{"formula": "orthorhombic strontium tin selenide (Sr2SnSe4)", "sg": "Ama2", "xc": "r2SCAN+rVV10", "lowest energy change on exchanging the positions of two dissimilar atoms [eV]": 2.17}
{"formula": "monoclinic Ag2HgSiSeS3", "sg": "Cm", "xc": "HSE06", "lowest energy change on exchanging the positions of two dissimilar atoms [eV]": 0.17}
{"formula": "cubic intermetallic Ir3Sn7", "sg": "Im-3m", "case": "elements: metals", "xc": "LDA", "lowest energy change on exchanging the positions of two dissimilar atoms [eV]": 3.66}